{"compound": "Mg2SCl2", "space_group": "P-3m1", "method": "DD-r²SCANH", "minimum direct energy gap less the fundamental gap with the dielectric-dependent hybrid DD-r²SCANH [eV]": 0.23}
{"compound": "orthorhombic zinc silicon nitride", "space_group": "Pmc2_1", "method": "DD-r²SCANH with spin-orbit coupling", "minimum direct energy gap less the fundamental gap with the dielectric-dependent hybrid DD-r²SCANH [eV]": 0.02}
{"compound": "RbScF4", "space_group": "Cmcm", "method": "DD-r²SCANH with spin-orbit coupling", "minimum direct energy gap less the fundamental gap with the dielectric-dependent hybrid DD-r²SCANH [eV]": 0.02}
{"compound": "monoclinic LiSr2ReN4", "space_group": "P2_1/m", "method": "DD-r²SCANH with spin-orbit coupling", "minimum direct energy gap less the fundamental gap with the dielectric-dependent hybrid DD-r²SCANH [eV]": 0.00}
{"compound": "rhombohedral Ag2GeTeO6", "space_group": "R3", "method": "DD-r²SCANH with spin-orbit coupling", "minimum direct energy gap less the fundamental gap with the dielectric-dependent hybrid DD-r²SCANH [eV]": 0.02}